First-principles data

A missing Al atom in a-Al-N (50 at.% N, balance Al) (⟨…⟩ over sites) was studied in hybrid DFT (HSE06) (remark: this method failed its lab check in oxides; a learned potential made the glass), where its transition level above valence band (-1/-2) equals 1.46 eV, its transition level below conduction band (-1/-2) equals 2.06 eV, its transition level above valence band (-2/-3) equals 1.73 eV, its transition level below conduction band (-2/-3) equals 1.79 eV, its transition level above valence band (-1/-3) equals 1.60 eV and its transition level below conduction band (-1/-3) equals 1.92 eV.
Within hybrid DFT (HSE06), Pr substituting for Ag in silver magnesium gallium fluoride AgMgGaF6 (space group P-31c, No. 163) (remark: further charges may be stable; 4f levels left out) is found to have a transition level above valence band (+2/+1) of 3.91 eV and a transition level below conduction band (+2/+1) of 0.65 eV.
Te vacancy in LaGaTe2 (space group P21/m) (site 2e at 0.72 0.25 0.93) was studied in DD-RSH-CAM, where its transition level above valence band (+2/+1) equals 0.66 eV, its transition level below conduction band (+2/+1) equals 0.71 eV, its transition level above valence band (+1/0) equals 0.66 eV, its transition level below conduction band (+1/0) equals 0.71 eV, its transition level above valence band (0/-2) equals 1.07 eV and its transition level below conduction band (0/-2) equals 0.30 eV.
Interstitial K in K3P6N11 (space group P4132) was studied in r2SCAN with HSE06 band edges, where its transition level above valence band (+1/0) equals 4.96 eV.
P on Ge's site in zinc-blende GeSi (space group F-43m) was studied in hybrid DFT (HSE06) (remark: further charges may be stable), where its transition level above valence band (+1/0) equals 1.08 eV and its transition level below conduction band (+1/0) equals 0.02 eV.
Within hybrid DFT (HSE06), Fe on Ga's site next to Li on Ga's site in β-Ga2O3 (space group C2/m) is found to have a transition level above valence band (-1/-2) of 1.80 eV and a transition level below conduction band (-1/-2) of 2.39 eV.
Cu in an interstitial position in a-Si3N4 (⟨…⟩ over sites) was studied in hybrid DFT (HSE06) (remark: this method failed its lab check in oxides; a learned potential made the glass; the carrier often lies away from the defect), where its transition level above valence band (+2/+1) equals 0.16 eV and its transition level below conduction band (+2/+1) equals 4.05 eV.
The vanadium self-interstitial in strontium vanadium nitride Sr2VN3 (space group C2/c, No. 15) was studied in r2SCAN with HSE06 band edges, where its transition level above valence band (+5/+4) equals 1.07 eV, its transition level below conduction band (+5/+4) equals 1.47 eV, its transition level above valence band (+4/+3) equals 1.45 eV, its transition level below conduction band (+4/+3) equals 1.08 eV, its transition level above valence band (+3/+2) equals 1.80 eV and its transition level below conduction band (+3/+2) equals 0.74 eV.
Within hybrid DFT (HSE06), a missing Ga atom in defect chalcopyrite zinc thiogallate (at (0, 0, 0.5) on the 2b Wyckoff position) (remark: further charges may be stable) is found to have a transition level above valence band (+3/+2) of 0.49 eV, a transition level below conduction band (+3/+2) of 3.05 eV, a transition level above valence band (+2/+1) of 0.75 eV and a transition level below conduction band (+2/+1) of 2.79 eV.
Ga substituting for Si in a-O-Hf-Si (16.7 at.% Hf and 16.7 at.% Si, balance O) (⟨…⟩ over sites) was studied in hybrid DFT (HSE06) (remark: this method failed its lab check; a learned potential made the glass), where its transition level above valence band (0/-1) equals 1.00 eV, its transition level below conduction band (0/-1) equals 4.94 eV, its transition level above valence band (-1/-3) equals 4.97 eV and its transition level below conduction band (-1/-3) equals 0.97 eV.
A missing Mg atom in Mg4 N12 P6 S1 (space group I-43m, No. 217) was studied in r2SCAN with HSE06 band edges, where its transition level above valence band (-1/-2) equals 2.56 eV and its transition level below conduction band (-1/-2) equals 3.79 eV.
Within r2SCAN with HSE06 band edges, the O self-interstitial in tetragonal strontium tungstate is found to have a transition level above valence band (-1/-2) of 3.36 eV and a transition level below conduction band (-1/-2) of 2.69 eV.